Computed values

formula  symmetry  method  result
GaPtHf  P-62m, #189  DFT (r2SCAN)  principal component of the electric field gradient at the hafnium site -9.39 ×10²¹ V/m²; Hf quadrupolar coupling magnitude 765 MHz; Hf NQR frequency ν_NQR (highest line) 159 MHz; principal component of the electric field gradient at the gallium site 2.68 ×10²¹ V/m²; asymmetry parameter η of the Ga EFG tensor 0.87
AlPd4Si  Pnma, #62  DFT (r2SCAN)  principal component of the electric field gradient at the aluminum site 0.94 ×10²¹ V/m²; asymmetry parameter η of the Al EFG tensor 0.11; Al quadrupolar coupling magnitude 3.33 MHz; Al NQR frequency ν_NQR (highest line) 0.997 MHz; principal component of the electric field gradient at the silicon site -2.03 ×10²¹ V/m²; asymmetry parameter η of the Si EFG tensor 0.88